formula & symmetry & system & functional & theoretical band gap E$_{g}$ [eV] & experiment \\
\hline
NiAuSn$_{8}$ intermetallic & C222 & (010)-oriented surface, film 17.5 angstroms in thickness & DFT-r2SCAN & 0.00 & - \\
Sr$_{2}$NI & R$\bar{3}$m & - & DFT (LDA) & 1.76 & - \\
AlB2-type NbB2 & P6/mmm & -1% uniaxial strain along [0001] & DFT-r2SCAN & 0.00 & unstrained NbB2 (AlB2 type, P6/mmm): band gap = 0 eV (a metal, no gap) \\
CuSc(CN$_{2}$)$_{2}$ & R$\bar{3}$m & - & DFT-HSE06 & 2.60 & - \\
sodium tungsten oxide (Na$_{4}$WO$_{5}$) & P$\bar{1}$ & - & DD-r2SCANH with spin-orbit coupling & 6.59 & - \\
sodium lithium aluminum fluoride (NaLi$_{2}$AlF$_{6}$) & P4$_{2}$/n & - & PBE0 & 10.98 & - \\
CdGaPS & Pmn21 & - & DFT-HSE06 & 1.95 & - \\
rock-salt CsF & Fm-3m & - & PW91 & 5.60 & band gap = 10.0 eV \\
zinc-blende GaAs & F-43m & at 4 GPa & PBE0@PBE & 2.40 & GaAs (F-43m) at ambient pressure: band gap = 1.42 eV (298 K, direct) \\
uranium osmium iridium boride (U$_{2}$Os$_{4}$Ir$_{2}$B) & I4/mmm & - & DFT-r2SCAN & 0.00 & - \\
YbMgGa$_{4}$ intermetallic & P$\bar{6}$m2 & - & DFT-r2SCAN & 0.00 & - \\
ordered Sn$_{0.2}$Si$_{0.8}$C & R3m & (0001) plane strained biaxially by +1.5% & DFT-HSE06 & 1.70 & - \\